{"formula": "Pd₄LaSr", "sg": "F4̄3m", "case": "(110) face, outermost layer 2 Pd, subsurface SrLaPd₂", "xc": "DFT-r2SCAN", "electron work function [eV]": 3.30}
{"formula": "Al₅Fe₂Ti", "sg": "I4/mmm", "case": "(100) face, 3.9 Å thin film", "xc": "DFT-PBEsol", "electron work function [eV]": 4.41}
{"formula": "Ga₃RhY₂", "sg": "P6₃/mmc", "case": "(101̄0) face, 4.7 Å thin film", "xc": "DFT-PBEsol", "electron work function [eV]": 3.05}
{"formula": "MnSmSi", "sg": "P4/nmm", "case": "(103) face, outermost layer Si, subsurface Sm, Mn and Si", "xc": "DFT-r2SCAN", "electron work function [eV]": 3.33}
{"formula": "inverse Heusler GaCoFe₂", "case": "(100) face, outermost layer half a layer of FeGa, subsurface FeCo", "xc": "DFT-r2SCAN", "electron work function [eV]": 4.20}
{"formula": "ScIrSn", "sg": "P-62m", "case": "(10-10) surface, 19.5 Å film", "xc": "DFT-HSE06", "electron work function [eV]": 4.17}
{"formula": "Zn₄Au₄La₃", "sg": "Immm", "case": "(001) face, outermost layer La, subsurface 2 Zn", "xc": "DFT-r2SCAN", "electron work function [eV]": 2.83}
{"formula": "Ge₂SbTe₄", "sg": "C2/m", "case": "(100) face, outermost layer half a layer of Sb, subsurface 2 Te", "xc": "r2SCAN+rVV10", "electron work function [eV]": 4.52}